Simulation summary

Task: estimate the DFT-PBEsol result for monoclinic IrRhCo8 (P21/m, monoclinic) (2/2 superlattice).
Answer: ΔHf 0.06 eV per atom

Task: estimate the r²SCAN+U result for monoclinic CaMo(BO3)2 (C2/c, monoclinic).
Answer: G 48.3 GPa, elastic modulus (E) 128 GPa, Poisson ratio (ν) 0.32, mass per unit volume 3.80 g cm⁻³, bulk modulus 110 GPa and universal anisotropy index (5G_V/GR + KV/KR − 6) 1.6

Task: estimate the DFT-r2SCAN result for Fe13Co2 (C2/m).
Answer: net spin moment 2.53 μB per atom

Q: What does DFT-r2SCAN give for triclinic La(H2PO2)3 (P-1, triclinic)?
A: The averaged La self-IFC is 197 N/m, the averaged H self-IFC is 151 N/m, the averaged P self-IFC is 896 N/m and the averaged O self-IFC is 327 N/m.

Q: What does r²SCAN with spin–orbit coupling give for monoclinic CsBeUN3 (P21/m, monoclinic)?
A: The hole-band spin splitting is 0.00 meV, the coefficient α of the SOC-induced valence-band spin splitting is 0.00 eV Å, the conduction band spin-splitting energy is 0.00 meV and the conduction-band spin-splitting coefficient α is 0.00 eV Å.

Task: estimate the r²SCAN with HSE06 band edges result for a Zr vacancy (V_{Zr}) in rhombohedral Bi2ZnZrO6 (R3, rhombohedral) (at the allowed chemical potentials that minimize its formation energy) (remark: further charges may be stable).
Answer: ΔHf (EF = E_VBM + Eg/2) 0.32 eV

Q: What does r²SCAN+rVV10 give for monoclinic C7H6CoN4 (C2/c, monoclinic)?
A: The stiffness coefficient c44 is 3.7 GPa, the stiffness coefficient c55 is 10.9 GPa, the stiffness coefficient c66 is 3.4 GPa, the stiffness coefficient c15 is 4.8 GPa, the stiffness coefficient c25 is 4.5 GPa and the stiffness coefficient c35 is 0.2 GPa.

Task: estimate the r²SCAN+rVV10 result for triclinic HgIn2Ga2Cl6 (P-1, triclinic).
Answer: n(Hg 5d) per atom summed over filled states 10, Hg 5d-band center vs. VBM (occupied states) -5.04 eV, n(In 5s) per atom summed over filled states 1.9, In 5s-band center vs. VBM (occupied states) -2.49 eV, n(In 5p) per atom summed over filled states 0.8 and n(Ga 4s) per atom summed over filled states 1.0

Task: estimate the DFT-PBEsol result for orthorhombic Pt3Ni3Mg2 (Pmmm, orthorhombic) (in the Pt3Ni3Zn2 lattice).
Answer: polycrystalline longitudinal sound velocity 5.064 km s⁻¹, S-wave velocity of the polycrystalline material 2.610 km s⁻¹ and θD^el 371.7 K

Task: estimate the r²SCAN+rVV10 result for monoclinic CsZnCl3 (C2/m, monoclinic).
Answer: formation energy relative to the convex hull 12 meV/atom, E_coh 3.13 eV per atom and mass per unit volume 3.39 g cm⁻³

Q: What does DFT-r2SCAN give for tetragonal Fe4Pd5Pt4 (I4/m, tetragonal)?
A: The ρλ along the worst axis is 20.0 ×10⁻¹⁶ Ω m² and the spin polarization P of the electric current is 65 %.

Task: estimate the r²SCAN+rVV10 result for YbIn(110) [Pm-3m]/NbRh3(110) [Pm-3m].
Answer: ideal work of separation (W_sep) 3.93 J/m², minimum distance across the interface d_min 2.62 angstrom and work function of YbIn minus that of NbRh3 -0.401 eV

Q: What does PET-MAD-S 1.6 (machine-learned potential) give for rhombohedral ordered Cs0.5K0.5Se3At (R3, rhombohedral)?
A: The lowest zone-center optical phonon frequency (negative if imaginary) is 11.98 1/cm.

Task: estimate the DFT-r2SCAN result for monoclinic Eu3Cu2Se4 (C2/m, monoclinic).
Answer: cell volume per atom 24.0 Å³/atom

Q: What does DFT-r2SCAN give for rhombohedral Rh3Ir3Pt (R-3, rhombohedral)?
A: The absorptive part ε2 of the interband dielectric function averaged from 800 to 2500 nm is 80.

Task: estimate the r²SCAN+rVV10 with HSE06 band edges result for K3P(10-10) [P63/mmc] deposited on CaF2(111) [Fm-3m].
Answer: valence band step from CaF2 to K3P 6.99 eV and conduction band step from CaF2 to K3P -1.63 eV

Q: What does DFT-r2SCAN give for orthorhombic MoPdPt (Imm2, orthorhombic)?
A: The stiffness coefficient c44 is 168 GPa, the stiffness coefficient c55 is 80.5 GPa and the stiffness coefficient c66 is 159 GPa.

Q: What does Meep, on r²SCAN give for tetragonal CoSn2 (I4/mcm, tetragonal)?
A: The polarization extinction ratio (PER) of the wire grid at 365 nm is 45.3 dB and the WGP transmittance at 365 nm is 62 %.

Task: estimate the r²SCAN+U result for Mg30CoTiO32 (P4/mmm).
Answer: bulk elastic modulus 167 GPa

Q: What does r²SCAN+U give for trigonal FeGaAlRhO6 (P3m1, trigonal)?
A: The mass per unit volume is 5.75 g cm⁻³ and the E_hull (compound itself excluded from the hull) is 57 meV/atom.

Q: What does DFT-r2SCAN give for Fe5B2 (Cmmm)?
A: The g(EF) is 0.35 per eV per atom.

Task: estimate the DFT-r2SCAN result for Hf5Fe4Ir (P4/mmm).
Answer: bulk elastic modulus 168 GPa

Task: estimate the DFT-r2SCAN result for Mg4PtZn3 (P4/mmm).
Answer: real part of the relative permittivity at 633 nm -28 and optical dielectric constant (imaginary part, 633 nm) 15

Task: estimate the DFT-r2SCAN result for tetragonal Mn2Ni2IrPtAl2 (P-4m2, tetragonal).
Answer: unscreened plasma frequency 5.44 eV, rms band velocity at the Fermi level 5.83 ×10⁵ m/s, resistivity–mean free path product (ρλ) 11.2 ×10⁻¹⁶ Ω m², minimum plasma frequency 5.39 eV, maximum plasma frequency 5.53 eV and ρ0λ along the best axis 10.7 ×10⁻¹⁶ Ω m²